Crystal	Symmetry	Theory	Result
Y2ScMg8	C2/m	r2SCAN	energy above hull 52 meV/atom; cohesive energy 2.39 eV/atom; states at Fermi level 0.55 per eV per atom; unenhanced Sommerfeld coefficient 14.3 mJ/(mol K²); density 2.57 g/cm³
tetragonal SrAg2BiSb	P4/nmm	r2SCAN+rVV10	energy above hull 55 meV/atom; cohesive energy 3.19 eV/atom; states at Fermi level 0.24 per eV per atom; unenhanced Sommerfeld coefficient 2.85 mJ/(mol K²); density 7.87 g/cm³; formation energy with spin-orbit coupling -0.455 eV/atom
tetragonal ordered LaGa0.5Al3.5	P4mm	r2SCAN	energy above hull 3 meV/atom; cohesive energy 4.01 eV/atom; states at Fermi level 0.49 per eV per atom; unenhanced Sommerfeld coefficient 5.80 mJ/(mol K²); density 4.25 g/cm³
cubic Sr2PdPt	Fm-3m	r2SCAN	energy above hull 72 meV/atom; cohesive energy 4.03 eV/atom; states at Fermi level 0.11 per eV per atom; unenhanced Sommerfeld coefficient 1.08 mJ/(mol K²); density 7.98 g/cm³; formation energy with spin-orbit coupling -0.644 eV/atom
tetragonal Ag2CdGeO4	I-4	r2SCAN	energy above hull 72 meV/atom; cohesive energy 3.77 eV/atom; states at Fermi level 0.018 per eV per atom; unenhanced Sommerfeld coefficient 0.32 mJ/(mol K²); density 6.93 g/cm³
Ni6PtGa	P-6m2	r2SCAN	energy above hull 56 meV/atom; cohesive energy 4.69 eV/atom; states at Fermi level 1.18 per eV per atom; unenhanced Sommerfeld coefficient 22.32 mJ/(mol K²); density 11.12 g/cm³; formation energy with spin-orbit coupling -0.141 eV/atom
tetragonal Sr8PtBi5	I-4	r2SCAN+rVV10	energy above hull 66 meV/atom; cohesive energy 3.49 eV/atom; states at Fermi level 0.59 per eV per atom; unenhanced Sommerfeld coefficient 19.5 mJ/(mol K²); density 6.49 g/cm³; formation energy with spin-orbit coupling -1.022 eV/atom
orthorhombic Y3Ir2Zn9	Immm	r2SCAN	energy above hull 33 meV/atom; cohesive energy 3.32 eV/atom; states at Fermi level 0.58 per eV per atom; unenhanced Sommerfeld coefficient 19.3 mJ/(mol K²); density 8.55 g/cm³; formation energy with spin-orbit coupling -0.467 eV/atom
Cs3Th2PuSe6	C2/m	r2SCAN+rVV10	energy above hull 12 meV/atom; cohesive energy 4.73 eV/atom; states at Fermi level 0.39 per eV per atom; unenhanced Sommerfeld coefficient 10.9 mJ/(mol K²); density 6.49 g/cm³; formation energy with spin-orbit coupling -1.804 eV/atom
VFeRh2	P4/mmm	r2SCAN	energy above hull 0.0 meV/atom; cohesive energy 5.40 eV/atom; states at Fermi level 0.72 per eV per atom; unenhanced Sommerfeld coefficient 6.80 mJ/(mol K²); density 9.75 g/cm³
CaPd2AsP	I4mm	r2SCAN	energy above hull 18 meV/atom; cohesive energy 4.16 eV/atom; states at Fermi level 0.37 per eV per atom; unenhanced Sommerfeld coefficient 4.35 mJ/(mol K²); density 6.70 g/cm³
hexagonal V5Si3B	P63/mcm	r2SCAN	energy above hull 1 meV/atom; cohesive energy 5.52 eV/atom; states at Fermi level 0.56 per eV per atom; unenhanced Sommerfeld coefficient 11.97 mJ/(mol K²); density 5.43 g/cm³